Within PBEsol+DMFT, the tetragonal InRuSc₂ (110) surface (space group No. 123) (t_film = 4.6 Å) is found to have an electronic specific heat coefficient C_el/T of 7.972 mJ/(mol K²). orthorhombic Cu₅Sr₂Ge₃ (space group No. 72) was studied in r2SCAN, where its ΔE_hull equals 89 meV per atom, its atomization energy per atom equals 3.75 eV per atom, its DOS at the Fermi level equals 0.36 per eV per atom, its γ_bare equals 8.6 mJ/(mol K²) and its density equals 6.52 g/cm3. trigonal GaAl₂Co₃ (space group No. 164) was studied in PBEsol, where its direction-averaged CLTE at room temperature equals 9.855 ×10⁻⁶ K⁻¹, its Grüneisen constant γ at room temperature equals 1.782, its C_p(300 K) equals 135.90 J/(mol K) and its third-law entropy at 298.15 K equals 143.34 J/(mol K). Within r2SCAN, tetragonal Ni₁₂FeAs₃ (space group No. 123) is found to have a ΔE_hull of 59 meV per atom, an atomization energy per atom of 4.44 eV per atom, a DOS at the Fermi level of 0.82 per eV per atom, a γ_bare of 31.0 mJ/(mol K²) and a density of 9.15 g/cm3. Within r2SCAN, orthorhombic Sn₃PtLa₄ (space group No. 25) is found to have a ΔE_hull of 67 meV per atom, an atomization energy per atom of 4.85 eV per atom, a DOS at the Fermi level of 0.64 per eV per atom, a γ_bare of 12.08 mJ/(mol K²), a density of 7.49 g/cm3 and a formation enthalpy with spin-orbit coupling of -0.944 eV per atom. Within r2SCAN, tetragonal PtRh₂Fe (space group No. 123) is found to have a ΔE_hull of 0.0 meV per atom, an atomization energy per atom of 5.52 eV per atom, a DOS at the Fermi level of 0.59 per eV per atom, a γ_bare of 5.52 mJ/(mol K²), a density of 13.68 g/cm3 and a formation enthalpy with spin-orbit coupling of -0.208 eV per atom. Within r2SCAN, orthorhombic Sn₃IrNb₁₂ (space group No. 47) is found to have a ΔE_hull of 10 meV per atom, an atomization energy per atom of 6.16 eV per atom, a DOS at the Fermi level of 0.84 per eV per atom, a γ_bare of 31.5 mJ/(mol K²), a density of 9.48 g/cm3 and a formation enthalpy with spin-orbit coupling of -0.286 eV per atom. cubic NiCa₆Sr₂ (space group No. 225) was studied in r2SCAN, where its ΔE_hull equals 18 meV per atom, its atomization energy per atom equals 2.32 eV per atom, its DOS at the Fermi level equals 0.59 per eV per atom, its γ_bare equals 12.51 mJ/(mol K²) and its density equals 2.13 g/cm3. Within r2SCAN, tetragonal ZnPt₁₂Mn₃ (space group No. 123) is found to have a ΔE_hull of 0.0 meV per atom, an atomization energy per atom of 5.44 eV per atom, a DOS at the Fermi level of 0.75 per eV per atom, a γ_bare of 28.2 mJ/(mol K²), a density of 17.92 g/cm3 and a formation enthalpy with spin-orbit coupling of -0.457 eV per atom. Within r2SCAN, Ba3YbNb2O9 (space group P-3m1) is found to have a ΔE_hull of 0.0 meV per atom, an atomization energy per atom of 6.37 eV per atom, a DOS at the Fermi level of 0.41 per eV per atom, a γ_bare of 14.5 mJ/(mol K²), a density of 6.91 g/cm3 and a formation enthalpy with spin-orbit coupling of -3.267 eV per atom. rhombohedral Mn₉W₂Hf (space group No. 166) was studied in r2SCAN, where its ΔE_hull equals 168 meV per atom, its atomization energy per atom equals 4.16 eV per atom, its DOS at the Fermi level equals 0.88 per eV per atom, its γ_bare equals 25.0 mJ/(mol K²), its density equals 10.48 g/cm3 and its formation enthalpy with spin-orbit coupling equals 0.122 eV per atom. hexagonal ZrLaB₄ (space group No. 191) was studied in PET-OMAD-S (machine-learned potential), where its softest optical mode frequency at q = 0 (negative if unstable) equals 177.9 cm^-1, its direction-averaged CLTE at room temperature equals 7.539 ×10⁻⁶ K⁻¹, its linear thermal expansivity normal to the c-axis at room temperature equals 12.37 ×10⁻⁶ K⁻¹, its linear thermal expansivity along c at room temperature equals -2.122 ×10⁻⁶ K⁻¹, its Grüneisen constant γ at room temperature equals 2.064 and its C_p(300 K) equals 100.62 J/(mol K).